CaSc3In4 (space group R-3m) by r2SCAN meta-GGA -> unscreened Drude ħω_p 3.39 eV, ħω of the lowest plasmon 12.28 eV, percentage of solar radiation absorbed by an opaque slab 43 %, luminous transmittance of a 10 nm thick film 21 %, bandwidth of hyperbolic dispersion 0.00 eV, mean imaginary part of the interband dielectric function from 800 to 2500 nm 30
Ge2MgPt (space group Cmcm, orthorhombic) by r2SCAN meta-GGA -> unscreened Drude ħω_p 4.63 eV, smallest principal Drude plasma energy ħω_p 4.34 eV, ħω of the lowest plasmon 17.05 eV, plasmonic figure of merit −ε′/ε″ at 633 nm 0.01, percentage of solar radiation absorbed by an opaque slab 40 %, luminous transmittance of a 10 nm thick film 21 %